In2CrWO8 (space group Cmmm, #65) by r2SCAN+U → electron effective mass along the b axis 20 m_0, a-axis electron effective mass 22 m_0
InIr(BO3)2(10-14) slab (space group R-3, #148), on: cation by r2SCAN → adsorption energy E_ads of CO on a surface metal or metalloid cation -3.14 eV, adsorption energy E_ads of H2O on a surface metal or metalloid cation -1.86 eV, CO adsorption energy minus H2O adsorption energy on a metal/metalloid cation -1.27 eV
ScRuRhGa (space group F-43m) by r2SCAN → plasma energy ħω_p 5.10 eV, Fermi velocity v_F (rms) 4.89 ×10⁵ m/s, ρ_0λ product 9.80 ×10⁻¹⁶ Ω m²
orthorhombic BaCeO3(001)/zinc-blende AlSb(110) interface by r2SCAN+rVV10 with HSE06 band edges → valence-band edge of BaCeO3 above that of AlSb -2.84 eV, conduction-band edge of BaCeO3 above that of AlSb -0.491 eV
MoNi5Cu2 (space group I4/mmm, #139) by r2SCAN → electric field gradient V_zz at Mo -0.27 ×10²¹ V/m², EFG asymmetry parameter η at the Mo site 0.00, Mo quadrupolar coupling constant C_Q (absolute value) 0.144 MHz, highest NQR transition frequency for Mo 0.043 MHz, electric field gradient V_zz at Cu -0.09 ×10²¹ V/m², EFG asymmetry parameter η at the Cu site 0.00
WO3 (space group Pbcm), (010) surface, ending in O over W, from the bulk band edges by r2SCAN → surface ionization potential (IP) 8.06 eV
Al2B3N5 (space group Imm2, #44), under 6 GPa pressure by PBEsol → min. optical phonon freq. at Γ (imag. as negative) 244.8 cm^-1, κ_l,avg (300 K) 121.1 W/(m K), mean phonon thermal conductivity κ_ph at 300 K, excluding phonon-isotope scattering 125.8 W/(m K)
barium dititanate (space group C2/m, #12), migration of the barium vacancy, ion charge: 2, path: the easiest by HSE06 on a learned potential's paths → migration barrier 2.48 eV
tetragonal Nb5Te4(110) contact to tetragonal LaCuOSe(100) by r2SCAN+rVV10 with HSE06 band edges (remark: this method failed a lab check: a barrier's change between two metals on one substrate) → electron injection barrier 1.38 eV, hole injection barrier 1.25 eV
BaYPt2Zn2 (space group P-3m1, #164) by r2SCAN → electric field gradient V_zz at Zn 8.00 ×10²¹ V/m², EFG asymmetry parameter η at the Zn site 0.00, Zn quadrupolar coupling constant C_Q (absolute value) 23.6 MHz, highest NQR transition frequency for Zn 7.08 MHz
orthorhombic AlGaN2(010) [wurtzite (10-10)]/M-LiTa3O8(010) interface by r2SCAN+rVV10 with HSE06 band edges → valence-band edge of AlGaN2 above that of LiTa3O8 2.20 eV, conduction-band edge of AlGaN2 above that of LiTa3O8 1.68 eV
CoPdPt (space group Cmcm, #63) by r2SCAN → magnetic polarization J 0.79 T, spin polarization of the density of states at the Fermi level -63 %
KV4O8 (space group C2/m) by r2SCAN+U → bulk modulus K 146 GPa
HfRhSn (space group P-62c, #190) by r2SCAN → average QTAIM charge of Hf 1.65 e, average QTAIM charge of Rh -1.53 e, average QTAIM charge of Sn -0.12 e
Ga2AlB2P5 (space group R3m, #160), R3m ordered phase, 36% dissimilar pairs by PBEsol → configurational energy relative to the ordered R3m structure containing 14% unlike pairs 3.620 meV atom⁻¹
Y2ZnS4 (space group Pnma), S vacancy, site 8d at 0.17 0.52 0.25, in the growth that favours it most by r2SCAN with HSE06 band edges (remark: further charges may be stable) → defect formation energy ΔH_D,q (q = +2, E_F = E_V) -1.89 eV, defect formation energy ΔH_D,q (q = +1, E_F = E_V) 0.23 eV, defect formation energy ΔH_D,q (q = 0, E_F = E_V) 2.13 eV
Ca5Sn3H (space group Fmmm, #69), substitutional cadmium impurity at the calcium site (4-fold site), 1 out of 20 by r2SCAN → near-Fermi-level density of states (DOS, window half-width ≈ 0.4 eV) 0.374 states/eV per atom
Ti2O(PO4)2 (space group P-1, #2) by r2SCAN → frequency ω of the strongest infrared-active mode 929 cm^-1, integrated IR intensity (strongest peak) 3844 km/mol, total IR intensity 19066 km/mol, wavenumber of the highest-lying longitudinal polar phonon 1229 cm^-1
TiNb14Cr (space group Cmmm) by r2SCAN → local magnetic moment on Ti -0.72 μ_B, local magnetic moment on Cr 2.73 μ_B
La3SnO (space group Pm-3m, #221) by PBEsol → min. optical phonon freq. at Γ (imag. as negative) 96.26 cm^-1, dimensionless electron–phonon coupling λ_el-ph 0.613, electron mean free path at 300 K 3.559 nm
LaMg2In2 (space group P4/nmm) by r2SCAN → average QTAIM charge of La 1.36 e, average QTAIM charge of Mg 1.36 e, average QTAIM charge of In -2.04 e
Ni4Rh3Zn (space group I4/mmm, #139) by r2SCAN → number of electrons in occupied 3d states per Ni atom 8.8, normalized first moment of the occupied Ni 3d projected density of states about E_F -2.15 eV, number of electrons in occupied 4d states per Rh atom 8.4, normalized first moment of the occupied Rh 4d projected density of states about E_F -2.96 eV, number of electrons in occupied 3d states per Zn atom 10, normalized first moment of the occupied Zn 3d projected density of states about E_F -7.20 eV
Ba8AsP3Cl4 (space group R-3m) by r2SCAN+rVV10 → nearest-neighbour Ba–P distance 3.17 Å, nearest-neighbour Ba–As distance 3.21 Å, nearest-neighbour Ba–Cl distance 3.35 Å
SrSnTeO6 (space group P312, #149) by r2SCAN (remark: signs depend on the cell's orientation) → electro-optical coefficient r22 -0.11 pm/V, electro-optical coefficient r41 0.02 pm/V
Sc6MnGa5 (space group Immm, #71) by r2SCAN + SOC → MAE/V 0.099 MJ/m³, anisotropy energy E_ani 0.14 meV per magnetic atom, spin magnetization μ₀M 0.12 T
CuPSe (space group Pnma) by r2SCAN → ΔE_f -0.18 eV/atom
C8H8O2 (space group P2_1/c, #14), substitutional chlorine impurity at the oxygen site, Wyckoff 4e, x = 0.11, y = 0.05, z = 0.87, equilibrated with the competing phases the compound would decompose into by r2SCAN+rVV10 with HSE06 band edges (remark: further charges may be stable) → energy of defect formation with the Fermi level at the gap centre 1.61 eV
La2CuGaSe5 (space group Cmc2_1, #36), substitutional nitrogen impurity at the selenium site, lattice site 4a (0 0.29 0.03), growth environment most favourable for its incorporation by r2SCAN+rVV10 with HSE06 band edges → energy of defect formation with the Fermi level at the gap centre 2.32 eV
Rh4B3 (space group R-3m, #166) by r2SCAN → calculated electronic band gap 0.00 eV
ordered MgTe0.5S0.5 (space group I-42d, #122), n-type carriers by r2SCAN + SOC → Seebeck coefficient at 300 K and a carrier concentration of 1e+18 cm⁻³ -366 μV K⁻¹, Seebeck coefficient at 300 K and a carrier concentration of 1e+19 cm⁻³ -207 μV K⁻¹, Seebeck coefficient at 300 K and a carrier concentration of 1e+20 cm⁻³ -104 μV K⁻¹, Seebeck coefficient at 300 K and a carrier concentration of 1e+21 cm⁻³ -29 μV K⁻¹
RaMn2F6 (space group P-31m, #162) by r2SCAN+U → valence band edge splitting ΔE_v between spin channels 3.33 eV, opposite-spin conduction band edge above the CBM 0.58 eV
ZrTi6Sn6 (space group P6/mmm, #191) by r2SCAN → Zr 4d PDOS at E_F (states/eV/Zr atom) 0.87, Ti 3d PDOS at E_F (states/eV/Ti atom) 0.67, Sn 5s PDOS at E_F (states/eV/Sn atom) 0.013, Sn 5p PDOS at E_F (states/eV/Sn atom) 0.14